{"compound": "Ni7Pr2", "space_group": "R-3m", "method": "DFT (r2SCAN)", "unit-cell volume (hexagonal axes) [Å³]": 785.7, "number of atoms in the cell": 54, "volume per atom [Å³]": 14.55}
{"compound": "ZnNaAs", "space_group": "P63/mmc", "method": "DFT (r2SCAN)", "unit-cell volume [Å³]": 130.0, "number of formula units Z": 2}
{"compound": "Ag2B2SeTe3", "space_group": "C2", "method": "DFT (r2SCAN)", "unit-cell volume [Å³]": 366.1, "number of formula units Z": 2, "volume per atom [Å³]": 22.88}
{"compound": "HfTiSr2O6", "space_group": "P4/mmm", "method": "SevenNet-0 (machine-learned potential)", "unit-cell volume (10 atoms) [Å³]": 132.8, "volume per atom [Å³]": 13.28}
{"compound": "AuAg3Mg4", "space_group": "Im-3m", "method": "DFT-PBEsol", "unit-cell volume (Z = 2) [Å³]": 280.4}
{"compound": "SnMg2Ge5O8", "space_group": "Pm", "method": "SevenNet-l3i5 (machine-learned potential)", "unit-cell volume [Å³]": 223.7, "number of formula units Z": 1}
{"compound": "Al2WC2", "space_group": "P-6m2", "method": "DFT (r2SCAN)", "unit-cell volume [Å³]": 58.05, "number of formula units Z": 1}
{"compound": "C7H4I2Se", "space_group": "P21/m", "method": "rVV10", "unit-cell volume [Å³]": 436.9, "number of atoms in the cell": 28}